First-principles data

Task: estimate the r2SCAN+rVV10 result for Na₂BaTe₂ (sodium barium telluride) (P3̄m1).
Answer: magnetic moment per formula unit 0.00 μB

Task: estimate the r²SCAN result for BaFe₂Sb₂ (barium iron antimonide) (I4/mmm).
Answer: magnetic moment per formula unit 0.00 μB

Task: estimate the r²SCAN result for Ti3MoN4 (Pm-3m).
Answer: magnetic moment per formula unit 0.00 μB

Q: What does PBE give for La₂FeScO₆ (lanthanum iron scandium oxide) (P4/mmm) (remark: another spin order may be lower)?
A: The magnetic moment per formula unit is 2.51 μB.

Q: What does PBEsol give for Eu₂STe (P4/mmm) (remark: another spin order may be lower)?
A: The magnetic moment per formula unit is 13.98 μB.

Task: estimate the r²SCAN result for Pt₂B (platinum boride) (P6₃/mmc).
Answer: magnetic moment per formula unit 0.00 μB

Task: estimate the r2SCAN+rVV10 result for Rb₃Sc₃USe₈ (rubidium scandium uranium selenide) (R3̄m).
Answer: magnetic moment per formula unit 2.00 μB

Q: What does HSE06+D3 give for chalcopyrite CuGaTe2 (I-42d)?
A: The magnetic moment per formula unit is 0.00 μB.

Task: estimate the r²SCAN result for Hf5C4O (C2/m).
Answer: magnetic moment per formula unit 0.00 μB

Q: What does HSE12 give for SrLaNiO₄ (strontium lanthanum nickel oxide) (I4mm) (remark: other calculations of this phase find no net moment)?
A: The magnetic moment per formula unit is 1.00 μB.

Q: What does HSE06 give for Pb₃MoO₆ (lead molybdenum oxide) (P2₁/m)?
A: The magnetic moment per formula unit is 0.00 μB.

Q: What does r2SCAN+rVV10 give for Cs₂MnAuSe₄ (cesium manganese gold selenide) (Amm2)?
A: The magnetic moment per formula unit is 0.00 μB.

Q: What does r²SCAN give for ZrVNi₄ intermetallic (F4̄3m) (remark: the magnetic order is undecided)?
A: The magnetic moment per formula unit is 0.00 μB.

Task: estimate the r2SCAN+rVV10 result for BaPb2S3 (Immm).
Answer: magnetic moment per formula unit 0.00 μB

Q: What does HSE06+D3 give for PtGa₂Te₄ (platinum gallium telluride) (P3̄m1)?
A: The magnetic moment per formula unit is 0.00 μB.

Task: estimate the r2SCAN+rVV10 result for Mg3PN (P63/mmc).
Answer: magnetic moment per formula unit 0.00 μB

Q: What does r2SCAN+U give for BaMg2V2O8 (I41/acd)?
A: The magnetic moment per formula unit is 0.00 μB.

Q: What does PBEsol give for MnFeSn intermetallic (Pnma)?
A: The magnetic moment per formula unit is 4.93 μB.

Task: estimate the r²SCAN result for Fe₆GeSb₃ (P6₃/m).
Answer: magnetic moment per formula unit 16.4 μB

Task: estimate the r2SCAN+rVV10 result for NiCd₄In₇Sn₄As₁₆ (I4̄).
Answer: magnetic moment per formula unit 0.00 μB

Q: What does PBE+U give for CsCoZrF7 (Cmcm) (remark: another spin order may be lower)?
A: The magnetic moment per formula unit is 3.0 μB.

Task: estimate the r2SCAN+U result for rhombohedral BiFeO3 (R3c).
Answer: magnetic moment per formula unit 0.00 μB

Q: What does SOGGA give for SmSb₂O₄Cl (P4/mmm) (remark: another spin order may be lower)?
A: The magnetic moment per formula unit is 5.00 μB.

Task: estimate the r²SCAN result for RbNa₂Cd₃As₃ (rubidium sodium cadmium arsenide) (P6₃/mcm).
Answer: magnetic moment per formula unit 0.00 μB

Task: estimate the PBE result for Li₄SbO₅ (P1̄).
Answer: magnetic moment per formula unit 1.0 μB

Q: What does r²SCAN give for NiAs-type CuSn?
A: The magnetic moment per formula unit is 0.00 μB.

Q: What does rev-vdW-DF2 give for rhombohedral aluminum carbide?
A: The magnetic moment per formula unit is 0.00 μB.

Q: What does SCAN+rVV10 give for Tl₂ReCl₂Br₄ (C2/m) (remark: not the ground state)?
A: The magnetic moment per formula unit is 3.00 μB.

Q: What does r2SCAN+U give for Fr₂Np₂O₇ (francium neptunium oxide) (C2/m)?
A: The magnetic moment per formula unit is 0.00 μB.

Q: What does r²SCAN give for Si₂O₃Br₂ (I2₁3)?
A: The magnetic moment per formula unit is 0.00 μB.

Q: What does HSE06+D3 give for HgSeSO₇ (P2₁)?
A: The magnetic moment per formula unit is 0.00 μB.

Task: estimate the HSEsol result for FeCuSi (iron copper silicide) (Cmcm).
Answer: magnetic moment per formula unit 0.00 μB